orthorhombic CoBaF₄ in Cmc2₁ by DFT (PBEsol) => volume of the conventional unit cell (Z = 4) 350.2 Å³, volume per atom 14.59 Å³
tetragonal Al₄Ga₃InLa₂Ba₂ in I4mm by r2SCAN meta-GGA => cell volume V 658.1 Å³, number of atoms in the cell 24